Calculated properties

[r2SCAN+rVV10] triclinic C₁₀H₁₃N₃O₃ (space group P1̄): cell volume V = 491.8 Å³, number of formula units Z = 2